Simulation summary

## NaInSe2 [R-3m]
GGA-PBEsol results
cell volume V (hexagonal axes): 285.4 Å³
number of formula units Z: 3
volume per atom: 23.78 Å³

## BaCa3ZnAg [Imm2]
r²SCAN results
unit cell volume: 800.7 Å³
number of atoms in the cell: 24
volume per atom: 33.36 Å³

## Al2O3 [C2/m]
r²SCAN results
conventional cell volume (Z = 16): 736.0 Å³

## orthorhombic intermetallic V5Ru3 [Cmmm]
PET-OMat-S (machine-learned potential) results
unit cell volume (Z = 2): 215.4 Å³

## orthorhombic intermetallic LaMg2PtIn2 [Cmcm]
r²SCAN results
unit cell volume (24 atoms): 578.9 Å³
volume per atom: 24.12 Å³

## Hg-1234 (Ba2Ca3Cu4HgO10)
r²SCAN+U results
unit-cell volume (20 atoms): 285.2 Å³
volume per atom: 14.26 Å³

## orthorhombic tridymite (SiO2) [C2221]
r²SCAN+D3(BJ) results
unit cell volume: 344.5 Å³
number of atoms in the cell: 24

## hexagonal intermetallic LaPt4Ga6 [P-6m2]
HSE results
cell volume V (Z = 1): 190.3 Å³

## monoclinic CGeSi10 [Cm]
GGA-PBE results
volume of the conventional unit cell: 450.6 Å³
number of formula units Z: 2

## trigonal MgCoO2 (magnesium cobalt oxide) [P3m1]
rigid-ion Morse (force field) results
remark: not the ground state
volume of the conventional unit cell (4 atoms): 48.09 Å³

## NaAgAl2S4 [I-4]
CHGNet 0.3.0 (machine-learned potential) results
unit-cell volume: 356.1 Å³
number of atoms in the cell: 16

## monoclinic CsGdNiS3 (cesium gadolinium nickel sulfide) [P2_1/m]
r²SCAN+rVV10 results
unit cell volume (Z = 2): 330.7 Å³

## tetragonal intermetallic TiAg8 [I4/mmm]
SevenNet-0 (machine-learned potential) results
volume of the unit cell (Z = 2): 320.1 Å³
volume per atom: 17.79 Å³

## cubic LaY3Se4 (lanthanum yttrium selenide) [Pm-3m]
r²SCAN results
unit cell volume: 200.8 Å³
number of atoms in the cell: 8

## orthorhombic In2Al3P2As3 [Imm2]
revPBE+D3(BJ) results
unit cell volume: 467.4 Å³
number of formula units Z: 2

## NiAgCu2 [P3m1]
r²SCAN results
cell volume V (Z = 1): 51.00 Å³
volume per atom: 12.75 Å³

## bcc iron
r²SCAN results
volume of the conventional unit cell (2 atoms): 23.45 Å³
volume per atom: 11.72 Å³

## trigonal BaGaSb (barium gallium antimonide) [P3m1]
PET-OMAD-S (machine-learned potential) results
unit cell volume (Z = 1): 93.23 Å³
volume per atom: 31.08 Å³

## monoclinic ordered Ta0.5Nb0.5AsP [Cm]
GGA-PBE results
volume of the unit cell (24 atoms): 415.2 Å³

## CrB-type YGe
SG4 results
conventional cell volume: 176.0 Å³
number of formula units Z: 4

## MgCdHg2Te4 [P3m1]
r²SCAN-L results
volume of the unit cell: 283.3 Å³
number of formula units Z: 1

## LiScC [P4/nmm]
r²SCAN results
volume of the conventional unit cell: 68.46 Å³
number of formula units Z: 2
volume per atom: 11.41 Å³

## NbAl2 [Fm-3m]
GGA-PBE results
volume of the unit cell: 243.9 Å³
number of atoms in the cell: 12

## WRhPd6 [P4/mmm]
SevenNet-l3i5 (machine-learned potential) results
conventional cell volume (Z = 1): 123.1 Å³
volume per atom: 15.38 Å³